Simulation summary

HO–Si(O)–S–Si(O)(O)–NH2 dimers at +2% strain by PBE -> strain and steric energy 1.08 eV per dimer, ionization energy 4.79 eV
S-bridged dimer configuration H3C–Si(O)(O)–S–Si(O)–OH with +0.5% applied strain by PBE -> strain and steric energy 1.82 eV per dimer, ionization energy 4.84 eV
H–Si–O–Si–Br dimers at +1% strain by PBE -> strain and steric energy 0.12 eV per dimer, ionization energy 5.27 eV
HO–Si–NH–Si–OCH3 dimers at −1% strain by PBE -> strain and steric energy -0.19 eV per dimer, ionization energy 3.78 eV